Computed values

At the PET-OMat-S (machine-learned potential) level, Lu2VAsO8 [I-4m2] shows a conventional cell volume of 310.8 Å³ and a number of formula units Z of 2.

At the LAK level, K2Na2SeTe [No. 99] shows a unit-cell volume of 190.7 Å³ and a number of formula units Z of 1.

At the PBEsol level, Bi2PdPt2 [No. 166] shows a conventional cell volume (hexagonal axes, Z = 3) of 313.5 Å³ and a volume per atom of 20.90 Å³.

At the r²SCAN level, MgPd2Sb2 [No. 59] shows a unit cell volume (Z = 2) of 204.4 Å³.

According to r²SCAN, Mo2NW [No. 194] has a unit cell volume of 105.4 Å³ and a number of atoms in the cell of 8.

At the SevenNet-l3i5 (machine-learned potential) level, Hf4CrCN4 [I4mm] shows a unit cell volume (20 atoms) of 231.9 Å³.

According to optB86b-vdW, F35Li6Nb5OW [No. 1] has a cell volume V of 587.5 Å³, a number of formula units Z of 1 and a volume per atom of 12.24 Å³.

According to PBEsol, Ag2KRbSe2 [No. 99] has a conventional cell volume (6 atoms) of 157.2 Å³.